Computed values

triclinic CaGe2O5, lithium substitutional on calcium by r2SCAN with HSE06 band edges (remark: further charges may be stable) -> number of unpaired spins in charge state 0 1, number of unpaired spins in charge state -1 0.00
Y2S3 (R-3c) by r2SCAN -> G 29 GPa, modulus of elasticity in tension 76 GPa
AuSc6Se5 (C2/m) by r2SCAN -> V/N 20.7 Å³ per atom
hcp Os(0001)/rhombohedral LaSb5O12(10-14) junction by r2SCAN+rVV10 -> shortest film–substrate distance 1.94 angstrom
C4H6FKN2O6S (P-1) by r2SCAN+rVV10 and r2SCAN -> hole Fröhlich coupling constant 12.5, average LO phonon energy 44 meV
Rb2Cu2Mn2TeS3 (C2) by HLE17 (remark: not the ground state) -> maximum atom-resolved spin moment 4.426 Bohr magnetons
Rb2AgNbS4 (Fddd), free holes by HSE06 + SOC -> max. power factor/τ (T = 300 K) 12 ×10¹⁰ W/(m K² s), max. power factor/τ (T = 600 K) 27 ×10¹⁰ W/(m K² s), max. power factor/τ (T = 900 K) 38 ×10¹⁰ W/(m K² s)
LaY3Sb4 (Cmmm) by r2SCAN+rVV10 -> D(E_F) with spin-orbit interaction 0.10 per eV per atom